crystal & symmetry & method & result \\
\hline
La4BiAsSb2 & P2/m & GGA-PBEsol & unit cell volume 261.5 Å³; number of formula units Z 1 \\
monoclinic Nd4Si2PO8Cl & P21/m, no. 11 & r²SCAN & unit cell volume (32 atoms) 492.8 Å³; volume per atom 15.40 Å³ \\
strontium hydride fluoride (SrHF) & P4/nmm & r²SCAN & cell volume V 98.85 Å³; number of formula units Z 2 \\
CaSb2 & Cmcm & r²SCAN+rVV10 & volume of the conventional unit cell 337.2 Å³; number of atoms in the cell 12 \\
GaSbSe$_{2}$Te & P3m1 & r²SCAN+rVV10 & cell volume (Z = 1) 130.5 Å³ \\
TaNbO5 & Pmm2 & GGA-PBEsol & unit cell volume 193.7 Å³; number of formula units Z 2 \\
Mg$_{6}$O$_{7}$Rb$_{2}$ & P4$_{2}$/mnm & HSE & unit cell volume (30 atoms) 444.3 Å³; volume per atom 14.81 Å³ \\
AuLa$_{2}$Pt$_{2}$ & P4/mbm & r²SCAN & volume of the conventional unit cell (10 atoms) 239.5 Å³; volume per atom 23.95 Å³ \\
HfO$_{4}$Sn & Cmmm & revTPSS & cell volume 149.5 Å³; number of formula units Z 2; volume per atom 12.46 Å³ \\
La2PdNiPb2 & P-6m2 & HSE & volume of the conventional unit cell 149.7 Å³; number of formula units Z 1; volume per atom 24.95 Å³ \\
alpha-AsLiO$_{6}$U & - & r²SCAN+rVV10 & volume of the conventional unit cell (36 atoms) 489.2 Å³ \\
As$_{5}$P$_{3}$ & P1 & vdW-DF2 & unit cell volume 208.6 Å³; number of formula units Z 1 \\
MnNiPt$_{6}$Re & Fmm2 & PET-OMat-S (machine-learned potential) & unit cell volume (36 atoms) 524.0 Å³; volume per atom 14.55 Å³ \\
Ge$_{3}$Si$_{2}$Sn$_{7}$ & P3m1 & DFT-LDA & unit cell volume (12 atoms) 344.7 Å³ \\
HfZrVGeO8 & I-4 & GGA-PBEsol & conventional cell volume 248.4 Å³; number of formula units Z 2 \\
AlCu$_{2}$GaSc$_{4}$ & R$\bar{3}$m & r²SCAN & volume of the unit cell (hexagonal axes, 24 atoms) 436.3 Å³; volume per atom 18.18 Å³ \\
CsHg$_{2}$Se$_{2}$Te$_{2}$Tl & C2 & GGA-PBEsol & cell volume V 590.0 Å³; number of atoms in the cell 16 \\
Fe$_{2}$Nb$_{4}$NiPtSn$_{4}$ & I$\bar{4}$ & r²SCAN+rVV10 & conventional cell volume (Z = 2) 434.5 Å³ \\
Al$_{2}$Ga$_{12}$Mg$_{5}$ & C2/m & r²SCAN & unit cell volume 707.9 Å³; number of formula units Z 2; volume per atom 18.63 Å³ \\
Ag2HgP8 & P21/c & r²SCAN & conventional cell volume 444.0 Å³; number of formula units Z 2 \\
AlCu$_{4}$Dy & P3m1 & r²SCAN & volume of the conventional unit cell (Z = 1) 90.66 Å³ \\
InO$_{2}$Tl & R$\bar{3}$m & r²SCAN & unit cell volume (hexagonal axes, 12 atoms) 185.5 Å³ \\
rhombohedral lanthanum chromite & - & GGA-PBEsol & cell volume V (hexagonal axes, 30 atoms) 341.0 Å³ \\
AlAu$_{4}$ & P2$_{1}$3 & GGA-PBE & conventional cell volume 348.4 Å³; number of atoms in the cell 20 \\